Calculated properties

Within r²SCAN, ScHf9N12 in C2/m is found to have a volume of 12.4 Å^3/atom.
Within G₀W₀@r²SCAN, before the exciton, CaBeO2 in I-42d is found to have a calculated QP gap Eg (G₀W₀, no e–h interaction) of 7.72 eV.
Within r²SCAN, thallium periodate in I4_1/a is found to have a mean vibrational wavenumber of the Tl sublattice of 46 cm⁻¹, a mean vibrational wavenumber of the I sublattice of 223 cm⁻¹ and a mean vibrational wavenumber of the O sublattice of 380 cm⁻¹.
Within r²SCAN, Cs4Au3As in Pmm2 is found to have a volume of 40.5 Å^3/atom.
Within r²SCAN, YAlMoN4 in I222 is found to have an E_f of -0.81 eV atom⁻¹.
Within r²SCAN+rVV10, CaPdBi2 in P4/nmm is found to have a principal EFG component Vzz at the Ca site of -0.80 ×10²¹ V/m², a Ca quadrupolar asymmetry parameter ηQ of 0.00, a magnitude of CQ(Ca) of 0.785 MHz, a highest Ca NQR frequency of 0.168 MHz, a principal EFG component Vzz at the Pd site of 3.20 ×10²¹ V/m² and a Pd quadrupolar asymmetry parameter ηQ of 0.00.
Hf0.5Si0.5OxNy glass (N/(N+O) = 0.5) was studied in r²SCAN+rVV10 (remark: a learned potential made the glass), where its harmonic cV at 500 K equals 0.424 J/g·K and its harmonic cV at 600 K equals 0.446 J/g·K.
Lu2SnO4 in Immm was studied in r²SCAN+rVV10, where its density equals 8.46 g/cm^3, its decomposition energy (negative if stable) equals 207 meV per atom and its atomisation energy per atom equals 6.45 eV atom⁻¹.
Within HSE06, on the structure from r²SCAN+U, of the electrons alone, at long wavelengths, MnGaGeO5 in Pnnm is found to have a refr. index of 1.846 and an optical birefringence of 0.127.
CmBr3 in Cmcm was studied in r²SCAN+rVV10, where its hole effective mass along [001] equals 0.42 m0, its hole eff. mass (b direction) equals 2.9 m0 and its hole effective mass along a equals 4.6 m0.
Within HSE06, KCdAsO4 in R-3 is found to have a calculated direct band gap of 4.23 eV and a calculated band gap in the presence of spin-orbit coupling of 4.15 eV.
BiSb in P2/m was studied in r²SCAN+rVV10, where its imaginary dielectric function ε2 (interband only) at 3 eV equals 11 and its imaginary dielectric function ε2 (interband only) at 5 eV equals 4.1.
tavorite-type vanadium fluorophosphate was studied in r²SCAN+U (remark: the magnetic order is undecided), where its maximum on-site magnetic moment equals 0.82 Bohr magnetons, its saturation magnetisation μ_0M_s equals 0.14 T and its FM stabilisation energy against the most favourable competing order equals 0.0 meV per magnetic atom.
Within r²SCAN with spin–orbit coupling, holes in Sr2CdTeO6 in P21/c is found to have a maximum power factor per unit relaxation time (PF/τ) at 300 K of 12 ×10¹⁰ W/(m K² s), a maximum power factor per unit relaxation time (PF/τ) at 600 K of 19 ×10¹⁰ W/(m K² s) and a maximum power factor per unit relaxation time (PF/τ) at 900 K of 18 ×10¹⁰ W/(m K² s).
Within r²SCAN, SrCa2S3 in P-3m1 is found to have an elastic stiffness constant C11 of 108 GPa, an elastic stiffness constant C12 of 29.7 GPa, an elastic stiffness constant C13 of 36.2 GPa, an elastic stiffness constant C33 of 103 GPa, an elastic stiffness constant C44 of 46.8 GPa and an elastic stiffness constant C14 of 9.5 GPa.
Zr2TlC in P63/mmc was studied in r²SCAN, where its volume equals 18.6 Å^3/atom.